Simulation summary

PBEsol gives Na<sub>2</sub>YBiSe<sub>4</sub> (space group P2/m, no. 10) a bulk modulus of 39 GPa.
r2SCAN predicts that AgSn2 (space group I4/mcm) has an electrons per atom (filled shells, Ag 4d) of 9.8, a band centre from the Fermi level (filled shells, Ag 4d) of -5.38 eV, an electrons per atom (filled shells, Sn 5s) of 1.7, a band centre from the Fermi level (filled shells, Sn 5s) of -6.76 eV, an electrons per atom (filled shells, Sn 5p) of 2.5 and a band centre from the Fermi level (filled shells, Sn 5p) of -3.25 eV.
r2SCAN gives LiGaOS (space group Pmc21) a distance to the next valence band of 0.00 eV.
r2SCAN predicts that TiCuSi (space group Pnma, no. 62) has a thermal pressure at 300 K (a) of 4.4 MPa/K, a thermal pressure at 300 K (b) of 4.7 MPa/K and a thermal pressure at 300 K (c) of 4.8 MPa/K.
r2SCAN gives UCr<sub>6</sub>P<sub>4</sub> (space group Pmmn, no. 59) a formation energy of -0.55 eV per atom.
HSE06 with spin–orbit coupling predicts that the interface of Ga<sub>0.125</sub>In<sub>0.875</sub>P with GaAs grown on GaAs(001) has an electron barrier from the first layer into the second of 0.134 eV, a hole barrier from the first layer into the second of -0.322 eV, a calculated first layer's gap of 1.49 eV and a calculated second layer's gap of 1.30 eV.
r2SCAN predicts that Gd2YMg3AgAu2 (space group Amm2) has a mean Bader charge (Gd) of 1.42 e, a mean Bader charge (Y) of 1.63 e, a mean Bader charge (Mg) of 1.30 e, a mean Bader charge (Ag) of -3.00 e and a mean Bader charge (Au) of -2.70 e.
r2SCAN with spin–orbit coupling predicts that HfZr3S8 (space group R-3m) (remark: The undoped crystal's own electrons and holes change the coefficient by 10 μV/K or more up to 10¹⁸ per cm³ at 900 K, and the second set's often at heavier doping and lower temperature too. Those values hang on the gap, and on giving electrons and holes the same relaxation time. r2SCAN usually makes a gap too narrow. HSE06 gives these bands a gap of 1.60 eV) has a undoped conductivity over relaxation time (600 K) of 0.00026 ×10¹⁸ per Ω m s and a undoped conductivity over relaxation time (900 K) of 0.018 ×10¹⁸ per Ω m s.
r2SCAN gives La<sub>8</sub>Zn<sub>2</sub>Si (space group C2/m, no. 12) a width of hyperbolic range of 0.00 eV and a mean interband ε2 from 800 to 2500 nm of 55.
r2SCAN gives SrPdO<sub>3</sub> (space group Cmcm, no. 63) (temperature: 600 K) a median free path (heat carriers) of 18 nm, a median speed (heat carriers) of 3.2 km/s and a median lifetime (heat carriers) of 5.8 ps.
HSE06 gives Ta<sub>3</sub>Ni (space group Pm-3n, no. 223) a density of states within about 0.2 eV of the Fermi level of 0.676 states/eV per atom.
r2SCAN predicts that CaMgO<sub>2</sub> (space group Pmmn, no. 59) has an energy above hull of 95 meV/atom, a cohesive energy of 5.37 eV/atom and a density of 3.46 g/cm³.